Task: estimate the r²SCAN result for Al$_3$Cu$_2$Hf$_3$ (space group No. 63).
Answer: formation energy -0.4 eV/atom

Task: estimate the r²SCAN+U result for Fe$_2$Ba$_2$O$_5$ (space group No. 194).
Answer: formation energy -2.3 eV/atom

Q: What does r²SCAN give for Cd$_2$Ca$_3$As$_2$Se$_2$ (space group No. 166)?
A: The formation energy is -1.4 eV/atom.

Task: estimate the r²SCAN result for Sc2MnCuC (space group P4/mmm) (remark: not the ground state; doubtful).
Answer: formation energy -0.4 eV/atom

Q: What does r²SCAN give for Ag$_3$Y$_2$ (space group No. 43)?
A: The formation energy is -0.2 eV/atom.

Task: estimate the mBEEF result for InAl$_2$Cu$_3$Y$_3$ (space group No. 38) (remark: doubtful: it includes the strain energy of another functional's geometry).
Answer: formation energy -0.5 eV/atom

Q: What does HSE give for CaLaAlSn (space group Amm2)?
A: The formation energy is -0.6 eV/atom.

Q: What does r²SCAN+rVV10 give for Fr2CuI4 (space group P21/m)?
A: The formation energy is -1.1 eV/atom.

Task: estimate the MACE-MPA-0+D3(BJ) (machine-learned potential) result for C$_4$H$_9$PO$_4$Te (space group No. 7).
Answer: formation energy -0.5 eV/atom

Q: What does r²SCAN give for ErSm$_2$K$_3$O$_6$ (space group No. 12)?
A: The formation energy is -3.0 eV/atom.

Task: estimate the r²SCAN result for Pt$_7$Ta$_6$ (space group No. 166).
Answer: formation energy -0.5 eV/atom

Q: What does r²SCAN give for TmAl3C3 (space group P63/mmc)?
A: The formation energy is -0.5 eV/atom.

Q: What does vdW-DF-cx give for HfCuP$_2$ (space group No. 129)?
A: The formation energy is -0.8 eV/atom.

Task: estimate the HSE result for Hf4AgHgN2 (space group P-6m2) (1 + 1 superlattice).
Answer: formation energy -1.0 eV/atom

Task: estimate the r²SCAN result for In$_2$Cu$_3$PdZr$_2$ (space group No. 115).
Answer: formation energy -0.4 eV/atom

Task: estimate the r²SCAN result for Tm$_3$O$_4$F (space group No. 15).
Answer: formation energy -4.1 eV/atom

Task: estimate the r²SCAN+rVV10 result for PaSr$_2$Rb$_3$Te$_6$ (space group No. 12).
Answer: formation energy -1.5 eV/atom

Q: What does r²SCAN+U give for TiFeBiSrO$_6$ (space group No. 146)?
A: The formation energy is -2.5 eV/atom.

Task: estimate the GGA-PBEsol result for CuTa (space group No. 59).
Answer: formation energy 0.1 eV/atom

Task: estimate the B3LYP result for Bi$_4$Pb$_7$Se$_{13}$ (space group No. 12) (remark: it relaxed far from the starting structure).
Answer: formation energy -0.5 eV/atom

Task: estimate the DFT-LDA result for LuGaAl2S6 (space group R3m).
Answer: formation energy -1.3 eV/atom

Task: estimate the r²SCAN+U result for alpha-PbO2-type MnF$_2$.
Answer: formation energy -3.0 eV/atom
Experimentally, MnF2 (P42/mnm) has a formation enthalpy of -189 kcal/mol (single crystal, 298 K).

Q: What does r²SCAN+U+rVV10 give for CsFeBr4 (space group Pnma)?
A: The formation energy is -1.2 eV/atom.

Task: estimate the AM05 result for Mo4WRu3 (space group P4/mmm).
Answer: formation energy 0.2 eV/atom